DFT results

| Crystal | Space group | Theory | Result |
|---|---|---|---|
| AuNa5O4 | C2/m, #12 | r2SCAN | DOS effective mass m_d* of the conduction band 1.7 mₑ; N_c at 300 K 5.8e+19 per cm³; energy difference between the first and second conduction bands 0.58 eV; hole effective mass 3.2 mₑ; hole DOS mass m_dh 4.0 mₑ; effective DOS N_v (T = 300 K) 2e+20 per cm³ |
| Br4CsCuRb | P2_1/m, #11 | r²SCAN+rVV10 | DOS effective mass m_d* of the conduction band 2.3 mₑ; N_c at 300 K 8.7e+19 per cm³; energy separation to the next conduction band of the same spin 0.01 eV; hole effective mass 1.3 mₑ; hole DOS mass m_dh 3.1 mₑ; effective DOS N_v (T = 300 K) 1.4e+20 per cm³ |
| CeCoF6Tl | P-31c, #163 | r²SCAN+U | DOS effective mass m_d* of the conduction band 25 mₑ; N_c at 300 K 3.2e+21 per cm³; energy separation to the next conduction band of the same spin 0.00 eV; absolute energy difference between the majority- and minority-spin conduction band edges 0.13 eV; hole DOS mass m_dh 34 mₑ; effective DOS N_v (T = 300 K) 5.1e+21 per cm³ |
| F2NP | Cmc2_1, #36 | r²SCAN+rVV10 | DOS effective mass m_d* of the conduction band 0.57 mₑ; N_c at 300 K 1.1e+19 per cm³; energy difference between the first and second conduction bands 0.49 eV; hole effective mass 2.8 mₑ; hole DOS mass m_dh 11 mₑ; effective DOS N_v (T = 300 K) 8.8e+20 per cm³ |
| HoN3Y2 | P-3m1, #164 | r2SCAN | DOS effective mass m_d* of the conduction band 0.62 mₑ; N_c at 300 K 1.2e+19 per cm³; energy difference between the first and second conduction bands 3.34 eV; hole effective mass 0.50 mₑ; hole DOS mass m_dh 1.2 mₑ; effective DOS N_v (T = 300 K) 3.5e+19 per cm³ |
| AuCoS2 | P2/c, #13 | r2SCAN | DOS effective mass m_d* of the conduction band 0.25 mₑ; N_c at 300 K 3.2e+18 per cm³; energy difference between the first and second conduction bands 0.26 eV; hole effective mass 0.32 mₑ; hole DOS mass m_dh 1.4 mₑ; effective DOS N_v (T = 300 K) 4.3e+19 per cm³ |
| Cl5MnRbTl2 | I4/mcm, #140 | r²SCAN+U+rVV10 | DOS effective mass m_d* of the conduction band 0.99 mₑ; N_c at 300 K 2.5e+19 per cm³; energy separation to the next conduction band of the same spin 0.35 eV; hole effective mass 1.0 mₑ; hole DOS mass m_dh 3.5 mₑ; effective DOS N_v (T = 300 K) 1.6e+20 per cm³ |
| Cl6H8N2Sn | Fm-3m, #225 | r²SCAN+rVV10 | DOS effective mass m_d* of the conduction band 0.44 mₑ; N_c at 300 K 7.3e+18 per cm³; energy difference between the first and second conduction bands 3.14 eV; hole effective mass 1.9 mₑ; hole DOS mass m_dh 7.8 mₑ; effective DOS N_v (T = 300 K) 5.4e+20 per cm³ |
| AsHO5Te | P2_1/c, #14 | r²SCAN+rVV10 | DOS effective mass m_d* of the conduction band 1.6 mₑ; N_c at 300 K 5.2e+19 per cm³; energy difference between the first and second conduction bands 0.00 eV; hole effective mass 6.1 mₑ; hole DOS mass m_dh 13 mₑ; effective DOS N_v (T = 300 K) 1.2e+21 per cm³ |
| La3S8Tl4Y | R-3m, #166 | r²SCAN+rVV10 | DOS effective mass m_d* of the conduction band 1.4 mₑ; N_c at 300 K 4.2e+19 per cm³; energy difference between the first and second conduction bands 0.07 eV; hole effective mass 0.43 mₑ; hole DOS mass m_dh 0.45 mₑ; effective DOS N_v (T = 300 K) 7.5e+18 per cm³ |
| MoO2Cl2·H2O | Pmn2_1, #31 | r²SCAN+rVV10 | DOS effective mass m_d* of the conduction band 12 mₑ; N_c at 300 K 1e+21 per cm³; energy difference between the first and second conduction bands 0.00 eV; hole effective mass 4.1 mₑ; hole DOS mass m_dh 8.0 mₑ; effective DOS N_v (T = 300 K) 5.7e+20 per cm³ |
| C13H6F5NO2 | P-1, #2 | r²SCAN+rVV10 | DOS effective mass m_d* of the conduction band 3.4 mₑ; N_c at 300 K 1.5e+20 per cm³; energy difference between the first and second conduction bands 0.16 eV; hole effective mass 14 mₑ; hole DOS mass m_dh 15 mₑ; effective DOS N_v (T = 300 K) 1.4e+21 per cm³ |